| compound | space group | case | functional | remark | result | measured |
|---|---|---|---|---|---|---|
| TiAuIn2 | P4/mmm | - | DFT-HSE06 | - | near-Fermi-level density of states (DOS, window half-width ≈ 0.2 eV) 0.407 states/eV per atom; Fermi-surface average of v_F 6.140 10⁵ m/s | - |
| Zr2W2C3(11-20) surface | R-3m | d_slab = 7.8 Å | DFT-PBEsol | doubtful: the cells may differ in a second way, such as a distortion that only some of them made, so their differences needn't come from the stated change | near-Fermi-level density of states (DOS, window half-width ≈ 0.2 eV) 0.285 states/eV per atom | - |
| Hf6InGaN | P3m1 | - | r²SCAN-L | - | near-Fermi-level density of states (DOS, window half-width ≈ 0.2 eV) 0.873 states/eV per atom | - |
| Mg2HfAl | P4/mmm | using the Mg2HfIn cell parameters | DFT-PBEsol | - | near-Fermi-level density of states (DOS, window half-width ≈ 0.2 eV) 0.453 states/eV per atom; Fermi-surface average of v_F 5.128 10⁵ m/s | - |
| 1T-NbTe2 | - | at p = 2 GPa | LDA (VWN) | - | near-Fermi-level density of states (DOS, window half-width ≈ 0.2 eV) 0.671 states/eV per atom; Fermi-surface average of v_F 4.392 10⁵ m/s | - |
| Al3BN2As2 | P3m1 | - | DFT-r2SCAN | - | near-Fermi-level density of states (DOS, window half-width ≈ 0.2 eV) 0.063 states/eV per atom | - |
| ZrGe | Fm-3m | - | DFT-PBEsol | - | near-Fermi-level density of states (DOS, window half-width ≈ 0.2 eV) 0.251 states/eV per atom; Fermi-surface average of v_F 4.680 10⁵ m/s; Voigt–Reuss–Hill shear modulus 50.42 GPa; aggregate Young's modulus Y (VRH) 132.7 GPa; elastic stiffness constant C11 289.1 GPa; elastic stiffness constant C12 35.76 GPa | - |
| SrCa4Ag2 | P21/m | (001) surface, 8.2 Å film | DFT (LDA) | doubtful | near-Fermi-level density of states (DOS, window half-width ≈ 0.2 eV) 0.690 states/eV per atom | - |
| Mg3Pd2In(110) surface | P4/mmm | d_slab = 8.7 Å | DFT (LDA) | - | near-Fermi-level density of states (DOS, window half-width ≈ 0.2 eV) 0.495 states/eV per atom | - |
| CrPt3 | Pm-3m | using the CrAu3 cell parameters | DFT-HSE06 | - | near-Fermi-level density of states (DOS, window half-width ≈ 0.2 eV) 0.976 states/eV per atom; spin polarisation near the Fermi level 64.49 %; largest atomic spin magnetic moment 3.846 Bohr magnetons | unstrained CrPt3 (Pm-3m): ordered moment 2.22 μB (for Cr, 300 K, ordered alloy) |
| LaY2Co4Ga2 | C2/m | +2.25% uniaxial strain along [001] | DFT-PBEsol | - | near-Fermi-level density of states (DOS, window half-width ≈ 0.2 eV) 0.912 states/eV per atom; spin polarisation near the Fermi level -9.95 %; largest atomic spin magnetic moment 0.451 Bohr magnetons; ΔE vs. the undeformed cell 1.970 meV per atom; uniaxial tensile stress (negative in compression) 1.662 GPa | - |
| Zr4SnC2Se | P-6m2 | - | DFT-r2SCAN | - | near-Fermi-level density of states (DOS, window half-width ≈ 0.2 eV) 0.343 states/eV per atom; Voigt–Reuss–Hill shear modulus 95.26 GPa; aggregate Young's modulus Y (VRH) 234.1 GPa; elastic stiffness constant C11 255.2 GPa; elastic stiffness constant C12 78.82 GPa; elastic stiffness constant C13 88.35 GPa | - |
| KCu4P3 | R-3m | - | DFT (LDA) | - | near-Fermi-level density of states (DOS, window half-width ≈ 0.2 eV) 0.453 states/eV per atom | - |
| Mg3Zr | P4/mmm | - | r²SCAN-L | - | near-Fermi-level density of states (DOS, window half-width ≈ 0.2 eV) 0.617 states/eV per atom; Fermi-surface average of v_F 4.868 10⁵ m/s | - |
| Nb2AlC | R3m | - | rev-vdW-DF2 | - | near-Fermi-level density of states (DOS, window half-width ≈ 0.2 eV) 0.390 states/eV per atom; Fermi-surface average of v_F 4.870 10⁵ m/s | - |
| Au3Ag | Cmmm | - | optB88-vdW | - | near-Fermi-level density of states (DOS, window half-width ≈ 0.2 eV) 0.298 states/eV per atom; Fermi-surface average of v_F 11.97 10⁵ m/s | - |
| In4GaAsSb4 | R3m | at p = 6 GPa | SCAN | - | near-Fermi-level density of states (DOS, window half-width ≈ 0.2 eV) 0.031 states/eV per atom | - |
| NdIrInGa4 | P4/mmm | - | DFT-PBEsol | - | near-Fermi-level density of states (DOS, window half-width ≈ 0.2 eV) 0.928 states/eV per atom; spin polarisation near the Fermi level 65.76 %; largest atomic spin magnetic moment 2.990 Bohr magnetons | - |
| Mg4LaAl3 | P4/mmm | - | DFT-HSE06 | - | near-Fermi-level density of states (DOS, window half-width ≈ 0.2 eV) 0.334 states/eV per atom | - |
| KTmS2 | R-3m | - | PBEsol+SOC | - | near-Fermi-level density of states (DOS, window half-width ≈ 0.2 eV) 1.894 states/eV per atom; largest atomic spin magnetic moment 1.492 Bohr magnetons; maximum magnitude of the site-projected orbital moment 2.572 Bohr magnetons | - |
| TaCo2B2 | I4/mmm | -1.5% equibiaxial strain in (110) | DFT-PBEsol | - | near-Fermi-level density of states (DOS, window half-width ≈ 0.2 eV) 0.561 states/eV per atom; ΔE vs. the undeformed cell 9.642 meV per atom; mean in-plane normal stress in the tension-positive convention -11.35 GPa | - |
| MoP | P-6m2 | +2% biaxial strain in the (11-20) plane, other dimensions held | DFT (LDA) | - | near-Fermi-level density of states (DOS, window half-width ≈ 0.2 eV) 0.431 states/eV per atom; Fermi-surface average of v_F 5.758 10⁵ m/s | - |
| L12 ZrRh3 | - | +3.6% equibiaxial strain in (111) | DFT-HSE06 | - | near-Fermi-level density of states (DOS, window half-width ≈ 0.2 eV) 0.600 states/eV per atom; Fermi-surface average of v_F 5.884 10⁵ m/s; ΔE vs. the undeformed cell 52.85 meV per atom; mean in-plane normal stress in the tension-positive convention 14.46 GPa | - |
| Al3NiPt | P3m1 | - | DFT-HSE06 | - | near-Fermi-level density of states (DOS, window half-width ≈ 0.2 eV) 0.173 states/eV per atom; Voigt–Reuss–Hill shear modulus 85.34 GPa; aggregate Young's modulus Y (VRH) 215.7 GPa; elastic stiffness constant C11 250.6 GPa; elastic stiffness constant C12 104.6 GPa; elastic stiffness constant C13 84.16 GPa | - |